First-principles data

According to DFT-r2SCAN, O6 P1 Sr3 (space group Cmc21) has a second-order elastic constant C44 of 38.1 GPa, a second-order elastic constant C55 of 40.4 GPa and a second-order elastic constant C66 of 15.8 GPa. According to DFT-r2SCAN, S6 Y3 Zr1 (space group R-3) has a second-order elastic constant C15 of 3.3 GPa. At the r2SCAN+rVV10 level, Be1 Mg1 Te2 (space group Pmn21) shows a second-order elastic constant C11 of 78.7 GPa, a second-order elastic constant C12 of 21.5 GPa, a second-order elastic constant C13 of 32.0 GPa, a second-order elastic constant C22 of 89.0 GPa, a second-order elastic constant C23 of 42.7 GPa and a second-order elastic constant C33 of 68.2 GPa. At the DFT-r2SCAN level, Al2 Mo3 Si4 (space group C2) shows a second-order elastic constant C44 of 141 GPa, a second-order elastic constant C55 of 127 GPa, a second-order elastic constant C66 of 162 GPa, a second-order elastic constant C15 of 2.7 GPa, a second-order elastic constant C25 of -1.1 GPa and a second-order elastic constant C35 of 2.1 GPa. At the r2SCAN+rVV10 level, SnTe (tin telluride) (space group P63/mmc) shows a second-order elastic constant C11 of 54.9 GPa, a second-order elastic constant C12 of 27.1 GPa, a second-order elastic constant C13 of 38.1 GPa, a second-order elastic constant C33 of 87.6 GPa and a second-order elastic constant C44 of 38.2 GPa. According to DFT-r2SCAN, Dy6 Ni2 Sn1 (space group Immm) has a second-order elastic constant C44 of 25.2 GPa, a second-order elastic constant C55 of 24.5 GPa and a second-order elastic constant C66 of 25.0 GPa. At the r2SCAN+rVV10 level, SeS2 (selenium disulfide) (space group P1) shows a second-order elastic constant C24 of -2.5 GPa, a second-order elastic constant C25 of -0.6 GPa, a second-order elastic constant C26 of 2.3 GPa, a second-order elastic constant C34 of -2.2 GPa, a second-order elastic constant C35 of 1.3 GPa and a second-order elastic constant C36 of -1.5 GPa. According to DFT-r2SCAN, Pt9 Sc1 Ta2 (space group P4/mmm) has a second-order elastic constant C11 of 371 GPa, a second-order elastic constant C12 of 206 GPa, a second-order elastic constant C13 of 199 GPa, a second-order elastic constant C33 of 367 GPa, a second-order elastic constant C44 of 117 GPa and a second-order elastic constant C66 of 119 GPa.